Simulation summary

The point defect Se_Si (site 1 of 7) in 21R-silicon carbide in R3m, no. 160 (x_Se = 3.57%) was studied in DFT-HSE06, where its calculated highest occupied to lowest unoccupied eigenvalue gap equals 0.000 eV.
BaCuTeO6 in P312, no. 149 was studied in DFT-r2SCAN, where its elastic constant C11 equals 180 GPa, its elastic constant C12 equals 80.1 GPa, its elastic constant C13 equals 55.7 GPa, its elastic constant C33 equals 122 GPa, its elastic constant C44 equals 35.6 GPa and its elastic constant C15 equals -16.4 GPa.
The Hf_Si–F_i center in low quartz (silica) was studied in DFT-r2SCAN (remark: Hf_Si–F_i can rearrange into a lower defect; F_i can rearrange into a lower defect), where its binding energy of the complex for (Hf_Si–F_i)′ from Hf_Si^× + F_i′ (isolated defects minus complex) equals 1.00 eV.
Within r²SCAN+U, Bi2AlCrO6 in R3 (at 600 K) is found to have an a-axis lattice thermal conductivity of 2.4 W m⁻¹ K⁻¹, a b-axis lattice thermal conductivity of 2.4 W m⁻¹ K⁻¹ and a c-axis phonon thermal conductivity kph of 2.5 W m⁻¹ K⁻¹.
Within DFT-r2SCAN, Ca2Pt3CuSi4 in P-4m2, no. 115 is found to have a real relative permittivity (n² − k²) at 633 nm of -11 and an absorptive part ε2 of the complex permittivity for 633 nm light of 12.
C11H19NO in P2_1, no. 4 was studied in r²SCAN+rVV10, where its N quadrupolar coupling constant CQ (absolute value) equals 4.00 MHz and its max. NQR freq. (N) equals 3.22 MHz.
Within DFT-r2SCAN, CaFeCuC in P4/nmm, no. 129 is found to have a ρλ figure of merit along the worst transport axis of 70.6 ×10⁻¹⁶ Ω m².
Within Boltzmann equation in r²SCAN, Cu2SnSe2S in Cc, no. 9 (temperature: 300, grain: 20) (remark: without scattering by electrons) is found to have an average lattice thermal conductivity at 300 K from the Boltzmann transport equation with r2SCAN of 3.72 W m⁻¹ K⁻¹, a minimum over directions of the lattice thermal conductivity κl at 300 K from r2SCAN Boltzmann transport of 3.44 W m⁻¹ K⁻¹, a highest-to-lowest directional ratio of lattice thermal conductivity κl at 300 K obtained by solving the BTE with r2SCAN force constants of 1.15 and a κl,avg at T = 300 K and grain size d = 20 nm from r²SCAN Boltzmann transport calculations of 0.990 W m⁻¹ K⁻¹.
NbGa in Cmcm, no. 63 was studied in DFT-r2SCAN, where its wavenumber of the lowest-lying optical phonon at the Brillouin zone centre (negative if imaginary) equals 97.09 1/cm.
Within DFT-HSE06, TlCeO(PO4) in C2/c, no. 15 is found to have a calculated smallest direct gap of 3.00 eV, a calculated E_gap with SO coupling of 2.90 eV and a calculated smallest direct gap including spin–orbit coupling (SOC) of 2.90 eV.
Within DFT-r2SCAN, La2Co4AlGe3 in P-4m2, no. 115 is found to have a volumetric mass density of 7.29 g/cm^3.
YCuS2 in P2/m was studied in DFT-r2SCAN, where its vib. free energy (50 K) equals 35 meV/atom, its vib. free energy (100 K) equals 31 meV/atom, its vib. free energy (200 K) equals 14 meV/atom, its vib. free energy (298 K) equals -14 meV/atom, its vib. free energy (600 K) equals -141 meV/atom and its vib. free energy (1000 K) equals -369 meV/atom.
Within DFT-r2SCAN, CaLa8Co2 in C2/m, no. 12 is found to have a calculated Eg of 0.00 eV.
Within MS-PBEl, Au4In7Sn in P-43m, no. 215 is found to have a volume of 23.6 Å^3/atom.
K3Pr2DyTe6 in C2/m, no. 12 was studied in DFT-HSE06 (remark: 4f levels left out), where its calculated smallest direct gap equals 2.46 eV, its calculated E_gap with SO coupling equals 1.59 eV and its calculated smallest direct gap including spin–orbit coupling (SOC) equals 2.34 eV.
Pd6ZnAl in Cmmm, no. 65 was studied in DFT-r2SCAN, where its ħω_p (intraband, unscreened) equals 4.14 eV, its lowest of the three principal unscreened plasma energies equals 3.77 eV, its Q_LSP (−ε′/ε″) at 633 nm equals 0.13, its solar absorptivity of the opaque material equals 36 %, its visible transmittance T_vis at a film thickness of 10 nm equals 22 % and its width of the energy range where the principal components of Re ε differ in sign equals 0.00 eV.
ordered LiIn0.5Ga0.5SeTe in C2, no. 5 was studied in DFT-r2SCAN, where its wavenumber of the lowest-lying optical phonon at the Brillouin zone centre (negative if imaginary) equals 57.49 1/cm.
Sr4Se3 in R-3m was studied in DFT-r2SCAN, where its volume equals 34.9 Å^3/atom.
Within DFT-HSE06, ordered Ba0.5Sr0.5CaGe in Pmn2_1, no. 31 (lattice parameters set to BaSrCa2Sn2 values) is found to have a calculated min. direct gap of 0.789 eV.
Within DFT-r2SCAN, TiVMoMn in P4mm, no. 99 is found to have a ΔHf of -0.10 eV per atom.
SrCu2O4 in I4_1/a, no. 88 was studied in DFT-HSE06, where its net magnetic moment μ equals 0.00 μB/atom.
Y2GeO4(CO3) in P-1 was studied in DFT-r2SCAN, where its nearest-neighbour C–O distance equals 1.28 Å, its nearest-neighbour Ge–O distance equals 1.73 Å and its nearest-neighbour Y–O distance equals 2.22 Å.
Within DFT-r2SCAN, Y2NiPdGa4 in Amm2, no. 38 is found to have an electronic density of states at the Fermi level N(EF) of 0.39 per eV per atom.
Sc2Fe3Si in P6_3/mmc, no. 194 was studied in r²SCAN+DMFT at 600 K with a fixed double counting, where its magnetic-ion contribution to the states at the poorer edge of the DMFT gap (0 if there is no gap or a wide band sets it) equals 0.00 %.